Calculations on ZnGaAsS [R3m, No. 160] with HSE yield a cell volume (hexagonal axes, 48 atoms) of 1036 Å³ and a volume per atom of 21.58 Å³. With r2SCAN+rVV10, we obtain for the cesium thulium hafnium telluride Cs2Tm2HfTe6 [C2/m, No. 12] a cell volume (22 atoms) of 859.8 Å³. With r²SCAN, we obtain for the barium americium ruthenium oxide Ba4AmRu3O12 [C2/m, No. 12] a cell volume of 587.2 Å³, a number of atoms in the cell of 40 and a volume per atom of 14.68 Å³. Calculations on BeGaB [F-43m] with vdW-DF2 yield a cell volume of 129.8 Å³, a number of atoms in the cell of 12 and a volume per atom of 10.82 Å³. With PET-OMAD-S (machine-learned potential), we obtain for the calcium phosphide CaP2 [P21/m, No. 11] a cell volume (6 atoms) of 116.0 Å³. Calculations on Cd4S2SeTe [P-4m2] with r²SCAN yield a cell volume of 228.1 Å³ and a number of atoms in the cell of 8. Calculations on Mg2RhCu3 [R-3m] with r²SCAN yield a cell volume (hexagonal axes) of 259.9 Å³, a number of formula units Z of 3 and a volume per atom of 14.44 Å³. With r²SCAN, we obtain for intermetallic Li8BaPt4 [I4/mmm, No. 139] a cell volume (26 atoms) of 435.5 Å³ and a volume per atom of 16.75 Å³. With r2SCAN+rVV10, we obtain for the magnesium mercury telluride MgHg4Te5 [P3m1, No. 156] a cell volume of 690.4 Å³ and a number of formula units Z of 2. Calculations on TiTaO4 [C2] with r2SCAN+U yield a cell volume (24 atoms) of 274.3 Å³. Calculations on Al3B2NP4 [R3m] with r²SCAN yield a cell volume (hexagonal axes, 30 atoms) of 442.2 Å³. With PET-MAD-S 1.6 (machine-learned potential), we obtain for the yttrium scandium copper silicide Y3Sc3CuSi2 [P-62m, No. 189] a cell volume of 203.9 Å³ and a number of atoms in the cell of 9. Calculations on the calcium telluride CaTe [P63/mmc, No. 194] with GGA-PBEsol yield a cell volume of 126.1 Å³ and a number of atoms in the cell of 4. Calculations on the rubidium rhodium sulfide RbRhS2 [R3m, No. 160] with BEEF-vdW yield a cell volume (hexagonal axes) of 263.4 Å³, a number of formula units Z of 3 and a volume per atom of 21.95 Å³. Calculations on fcc Ca [Fm-3m, No. 225] with LDA yield a cell volume of 151.8 Å³ and a number of atoms in the cell of 4. Calculations on Y6NiGe2 [P-62m] with PET-OMAD-S (machine-learned potential) yield a cell volume (Z = 1) of 216.8 Å³. With r²SCAN, we obtain for LaBiV2O8 [I-4] a cell volume of 313.9 Å³ and a number of atoms in the cell of 24. With r²SCAN, we obtain for the sodium silver sulfide NaAgS [P4/nmm, No. 129] a cell volume (Z = 2) of 125.5 Å³. Calculations on La2AsTe [C2/m, No. 12] with PET-MAD-S 1.6 (machine-learned potential) yield a cell volume of 254.6 Å³, a number of formula units Z of 2 and a volume per atom of 31.82 Å³. Calculations on GaB5N6 [P-62m, No. 189] with LDA yield a cell volume of 113.1 Å³, a number of atoms in the cell of 12 and a volume per atom of 9.429 Å³. With GGA-PBEsol, we obtain for the cesium lead selenide Cs2PbSe3 [C2/m, No. 12] a cell volume (24 atoms) of 964.2 Å³ and a volume per atom of 40.17 Å³. With GGA-PBEsol, we obtain for ZnGeN2 [P3m1, No. 156] a cell volume of 46.20 Å³ and a number of atoms in the cell of 4. Calculations on Cr [Im-3m] with GGA-PBEsol yield a cell volume of 22.36 Å³, a number of atoms in the cell of 2 and a volume per atom of 11.18 Å³. Calculations on the hafnium silicide Hf3Si2 [P4/mbm, No. 127] with vdW-DF2 yield a cell volume of 189.7 Å³ and a number of formula units Z of 2. Calculations on Sc2ZrSe3 [P-3m1] with r2SCAN+rVV10 yield a cell volume (6 atoms) of 121.3 Å³. With r²SCAN, we obtain for In2Ga2P3As [Pmm2] a cell volume of 188.2 Å³ and a number of atoms in the cell of 8. Calculations on Bi2VO5 [I4mm] with r2SCAN+U yield a cell volume (Z = 2) of 226.1 Å³. With SCAN+rVV10, we obtain for HfTa [Fd-3m] a cell volume of 303.8 Å³ and a number of atoms in the cell of 16. With LC-ωPBE, we obtain for Rb3LuSc2Po6 [C2/m, No. 12] a cell volume of 877.0 Å³ and a number of formula units Z of 2. With PET-OMat-S+D3(BJ) (machine-learned potential), we obtain for AgIn2AsTe2 [I-4m2, No. 119] a cell volume of 380.8 Å³ and a number of formula units Z of 2. Calculations on AgCdCO3H [P-6m2] with SevenNet-0+D3(BJ) (machine-learned potential) yield a cell volume of 87.86 Å³ and a number of atoms in the cell of 7. Calculations on the calcium lutetium sulfide CaLu2S4 [Pnma, No. 62] with r²SCAN yield a cell volume (Z = 4) of 631.7 Å³.